First-principles data

| Crystal | Symmetry | Case | Method | Remark | Result | measured |
|---|---|---|---|---|---|---|
| NbV₂Rh | P4₂/mmc | - | r2SCAN | - | heat of formation -0.27 eV atom⁻¹ | - |
| Ba(BrO3)2 | Fdd2 | - | r2SCAN | - | vib. free energy (50 K) 59 meV/atom; vib. free energy (100 K) 55 meV/atom; vib. free energy (200 K) 36 meV/atom; vib. free energy (298 K) 10 meV/atom; vib. free energy (600 K) -107 meV/atom; vib. free energy (1000 K) -318 meV/atom | - |
| Nd₂O₃ (011̄1) [P3̄m1]/Si (111) [Fd3̄m] heterointerface, fit 2 | - | - | r²SCAN+rVV10 with HSE06 band edges | 4f levels left out | VBM of Nd₂O₃ relative to Si -3.07 eV; CBM of Nd₂O₃ relative to Si 1.08 eV | - |
| B₅AlN₄P₂ | R3 | - | PBEsol | - | calculated band gap 2.17 eV | - |
| La₅PdTe₄ | I4/mmm | - | r²SCAN+rVV10 | - | CIELAB lightness L* 55; CIELAB a* 2; b* (CIELAB color) 0.00; CIE 1976 a,b chroma 2 | - |
| C₂₄H₂₆Cl₁₄N₄Si | C2/m | - | r²SCAN+rVV10 | - | nearest-neighbour H–C distance 1.08 Å; nearest-neighbour N–C distance 1.34 Å; nearest-neighbour H–Si distance 1.48 Å; nearest-neighbour C–Cl distance 1.77 Å; nearest-neighbour H–Cl distance 2.22 Å | - |
| Ca₂ZnGa | P4/mmm | - | r2SCAN | - | unscreened plasma energy of the conduction electrons 4.74 eV; lowest bare plasma energy over all polarisations 4.02 eV; energy of the lowest-lying plasmon 11.14 eV; −ε′/ε″ (633 nm) 0.64; opaque-surface solar absorptance α_sol 32 %; luminous transmittance of a 10 nm thick film 37 % | - |
| Rb₃Tl₂I₅ | C2/m | V(I), Wyck. 2c, x/a = 0, y/b = 0, z/c = 0.5 | DD-RSH-CAM | - | trap level E_t − E_v (0/+) 3.54 eV; trap depth E_c − E_t (0/+) 1.27 eV; trap level E_t − E_v (-/0) 3.91 eV; trap depth E_c − E_t (-/0) 0.89 eV | - |
| Gd₂MoO₆ | C2/c | - | Boltzmann equation in r²SCAN+U | - | r2SCAN+U average phonon linewidth-to-frequency ratio at 300 K 2.4 % | - |
| Ti₁₆Os₁₆Ir₁₆Ga₁₅Ge | I4̄3m | - | r2SCAN | - | mean atomic volume 14.2 A^3/atom | - |
| Sr₃Ni₂Zn₄ | C2/m | - | r2SCAN | - | elastic constant C11 57.8 GPa; elastic constant C12 32.0 GPa; elastic constant C13 30.8 GPa; elastic constant C22 65.1 GPa; elastic constant C23 39.1 GPa; elastic constant C33 62.3 GPa | - |
| CeHf₃O₈ | P1 | - | r2SCAN | - | mean α_L (100 K) 3.5 ×10⁻⁶ K⁻¹; mean α_L (200 K) 6.2 ×10⁻⁶ K⁻¹; mean α_L (300 K) 7.5 ×10⁻⁶ K⁻¹; mean α_L (400 K) 8.2 ×10⁻⁶ K⁻¹; mean α_L (500 K) 8.5 ×10⁻⁶ K⁻¹; mean α_L (700 K) 8.9 ×10⁻⁶ K⁻¹ | - |
| MgHg₃S₄ | P4̄3m | - | r²SCAN and r²SCAN+rVV10 | signs depend on the cell's orientation | electro-optic tensor element r41 -11.0 pm/V | - |
| Pt2Sn | Pnma | - | r2SCAN | - | DOS(E_F) 0.27 per eV per atom | - |
| Y₂NS(101̄4) slab | R3̄m | outermost layer Y, subsurface NS | r2SCAN | - | direction-averaged surface stress (tensile positive) 2.3 N/m | - |
| C₁₂H₁₂CdCl₂N₂O₂ | P1̄ | V(Cl), Δμ from equilibrium with the host's decomposition products | r²SCAN+rVV10 with HSE06 band edges | further charges may be stable | midgap formation energy 0.31 eV | - |
| A-type yttria | - | [0001], [112̄0] shear strain component = +3.6% | TASK | - | calculated band gap 5.65 eV | unstrained Y2O3 (Ia-3): band gap = 5.7 eV |
| CuHg₂BS₄(100) slab | I4̄ | film 5.4 angstroms in thickness | HSE06 | - | calculated band gap 2.97 eV | - |
| InAlSb2 | P-4m2 | electrons | r²SCAN + spin-orbit coupling | The undoped crystal's own electrons and holes change the coefficient by 10 μV/K or more up to 10¹⁸ per cm³ at 900 K, and the second set's often at heavier doping and lower temperature too. Those values hang on the gap, and on giving electrons and holes the same relaxation time. r2SCAN usually makes a gap too narrow. HSE06 gives these bands a gap of 1.02 eV | Seebeck coefficient at 300 K and a carrier concentration of 1e+18 cm⁻³ -346 uV/K; Seebeck coefficient at 300 K and a carrier concentration of 1e+19 cm⁻³ -171 uV/K; Seebeck coefficient at 300 K and a carrier concentration of 1e+20 cm⁻³ -73 uV/K; Seebeck coefficient at 300 K and a carrier concentration of 1e+21 cm⁻³ -37 uV/K | - |
| CsCdBr3 | P63/mmc | Pr on Cd's site | r²SCAN+rVV10 with HSE06 band edges | - | luminescence band width at 300 K for capture of a hole by the defect with charge 0 0.61 eV | - |
| VNi₃ (112) [I4/mmm] on top of Cu₂GeSe₃ (010) [Cc] | - | - | r²SCAN+rVV10 | - | shortest film–substrate distance 2.25 Å; interfacial dipole shift 0.41 eV | - |
| BiCr₃(BO₃)₄ | R32 | - | HSE06 | - | calculated band gap 4.32 eV | - |
| CaCo2O4 | Pmmn | temperature: 300 | r²SCAN+U | - | maximum directional κ_L at 300 K from the r2SCAN+U phonon Boltzmann transport equation 39.47 W/(m K); κ_l,avg (300 K, isotopically pure, BTE, r²SCAN+U) 30.52 W/(m K); r2SCAN+U BTE 4ph share of heat-carrying phonon scattering at T = 300 K 3.4 %; thermal-conductivity-weighted median phonon mean free path Λ_50 at 300 K (Boltzmann transport, r2SCAN with Hubbard U) 64.7 nm; r2SCAN+U phonon thermal conductivity in the a direction at 300 K from Boltzmann transport theory 36.76 W/(m K); lattice contribution to the thermal conductivity along b at 300 K (Peierls–Boltzmann equation, r2SCAN with a Hubbard U correction) 13.47 W/(m K) | - |
| Tl₃TeBr | C2/m | - | r²SCAN+SOC | - | average electron effective mass 0.39 m_0 | - |